{"compound": "WSeS on Mo0.5W0.5S2", "method": "r2SCAN+rVV10", "binding energy per unit area [meV/Å^2]": 17.7, "van der Waals gap [angstrom]": 3.41, "interface dipole barrier [eV]": -0.0152}